Calculated properties

Within LDA, MoTiN2 [P-6m2] is found to have a cell volume of 37.40 Å³ and a number of atoms in the cell of 4. Within mBEEF, Zn3PbTe4 [P-43m] is found to have a conventional cell volume (8 atoms) of 266.7 Å³. Within r²SCAN+rVV10, C9H4I2OS2 [P21/c] is found to have a cell volume V (72 atoms) of 1160 Å³. Cu3PS4 [Pc] was studied in PET-OMAD-S (machine-learned potential), where its volume of the conventional unit cell equals 277.0 Å³, its number of atoms in the cell equals 16 and its volume per atom equals 17.31 Å³. AuAgZn6 [R-3m] was studied in GGA-PBE, where its cell volume V (hexagonal axes, Z = 3) equals 374.7 Å³. Ag2AuMg3 [P4/mmm] was studied in EAM (force field), where its cell volume equals 116.8 Å³, its number of formula units Z equals 1 and its volume per atom equals 19.47 Å³. TlPd5P [P4/mmm] was studied in r²SCAN, where its volume of the conventional unit cell equals 111.0 Å³, its number of atoms in the cell equals 7 and its volume per atom equals 15.86 Å³. Within mBEEF, Al6Ga2Mn [P-62m] is found to have a unit cell volume of 138.6 Å³, a number of atoms in the cell of 9 and a volume per atom of 15.39 Å³. Within PET-MAD-S 1.6 (machine-learned potential), LaY4N5 [R-3m] is found to have a unit cell volume (hexagonal axes) of 462.0 Å³ and a number of formula units Z of 3. Within HSE06+D3, C2H7ClN4O4S [P-1] is found to have a unit cell volume (38 atoms) of 401.5 Å³. Sr4SbAsBr2 [P21/m] was studied in PET-OMat-S (machine-learned potential), where its cell volume V equals 577.9 Å³ and its number of atoms in the cell equals 16. Within GFN1-xTB (tight binding), InN [F-43m] is found to have a unit cell volume of 139.3 Å³, a number of formula units Z of 4 and a volume per atom of 17.41 Å³.